[r2SCAN] LaScO2S in P4mm: powder d = 9.27 pm/V, largest d with pump and harmonic polarised alike = 18.8 pm/V, Miller ratio = 0.188 pm/V
[r2SCAN] ZnGaON in Pmc2_1: powder d = 3.28 pm/V, largest d with pump and harmonic polarised alike = 7.79 pm/V, Miller ratio = 0.054 pm/V
[r2SCAN] C5H10ErNO8 in P2_1: powder d = 0.24 pm/V, largest d with pump and harmonic polarised alike = 0.36 pm/V, Miller ratio = 0.055 pm/V
[r2SCAN] Sr4GeTe5 in I4: powder d = 20.9 pm/V, largest d with pump and harmonic polarised alike = 33.2 pm/V, Miller ratio = 0.110 pm/V